Simulation summary

Task: estimate the DFT-r2SCAN result for thortveitite-type indium germanate (C2/m, monoclinic).
Answer: unit-cell volume (Z = 2) 285.6 Å³

Task: estimate the DFT-r2SCAN result for Ba₅B₃CN₅ (I4mm, tetragonal).
Answer: unit cell volume 549.6 Å³ and number of formula units Z 2